First-principles data

Sr(NO<sub>2</sub>)<sub>2</sub>·H<sub>2</sub>O [P2<sub>1</sub>]; r2SCAN meta-GGA; elastic stiffness constant C<sub>11</sub> 67.3 GPa; elastic stiffness constant C<sub>12</sub> 31.3 GPa; elastic stiffness constant C<sub>13</sub> 19.9 GPa; elastic stiffness constant C<sub>22</sub> 49.6 GPa; elastic stiffness constant C<sub>23</sub> 25.3 GPa; elastic stiffness constant C<sub>33</sub> 57.0 GPa
Na3NpO4(OH)2·6H2O [C2/c]; r2SCAN+rVV10; elastic stiffness constant C<sub>44</sub> 15.7 GPa; elastic stiffness constant C<sub>55</sub> 19.1 GPa; elastic stiffness constant C<sub>66</sub> 13.4 GPa; elastic stiffness constant C<sub>15</sub> -2.8 GPa; elastic stiffness constant C<sub>25</sub> 1.2 GPa; elastic stiffness constant C<sub>35</sub> -8.1 GPa
Mg2TaPt3 [P4/mmm]; r2SCAN meta-GGA; elastic stiffness constant C<sub>11</sub> 295 GPa; elastic stiffness constant C<sub>12</sub> 75.2 GPa; elastic stiffness constant C<sub>13</sub> 129 GPa; elastic stiffness constant C<sub>33</sub> 201 GPa; elastic stiffness constant C<sub>44</sub> 103 GPa; elastic stiffness constant C<sub>66</sub> 62.3 GPa
Cs4UO2(CO3)3 [C2/c]; r2SCAN meta-GGA; elastic stiffness constant C<sub>44</sub> 12.8 GPa; elastic stiffness constant C<sub>55</sub> 9.8 GPa; elastic stiffness constant C<sub>66</sub> 12.2 GPa; elastic stiffness constant C<sub>15</sub> -6.3 GPa; elastic stiffness constant C<sub>25</sub> -3.9 GPa; elastic stiffness constant C<sub>35</sub> -5.6 GPa
SrAgP<sub>3</sub>O<sub>9</sub> [P-1]; r2SCAN meta-GGA; elastic stiffness constant C<sub>44</sub> 19.7 GPa; elastic stiffness constant C<sub>55</sub> 21.1 GPa; elastic stiffness constant C<sub>66</sub> 23.2 GPa; elastic stiffness constant C<sub>14</sub> 5.6 GPa; elastic stiffness constant C<sub>15</sub> 0.0 GPa; elastic stiffness constant C<sub>16</sub> -24.4 GPa
Co<sub>2</sub>Ni<sub>3</sub> [I4/mmm]; r2SCAN meta-GGA; elastic stiffness constant C<sub>11</sub> 439 GPa; elastic stiffness constant C<sub>12</sub> 71.0 GPa; elastic stiffness constant C<sub>13</sub> 164 GPa; elastic stiffness constant C<sub>33</sub> 333 GPa; elastic stiffness constant C<sub>44</sub> 147 GPa; elastic stiffness constant C<sub>66</sub> 26.4 GPa
RhP3O9 [P-1]; r2SCAN meta-GGA; elastic stiffness constant C<sub>45</sub> 1.0 GPa; elastic stiffness constant C<sub>46</sub> -2.1 GPa; elastic stiffness constant C<sub>56</sub> -8.6 GPa
RbHS2O7 [P21/c]; r2SCAN meta-GGA; elastic stiffness constant C<sub>44</sub> 7.8 GPa; elastic stiffness constant C<sub>55</sub> 11.3 GPa; elastic stiffness constant C<sub>66</sub> 6.4 GPa; elastic stiffness constant C<sub>15</sub> -2.8 GPa; elastic stiffness constant C<sub>25</sub> 3.0 GPa; elastic stiffness constant C<sub>35</sub> 4.9 GPa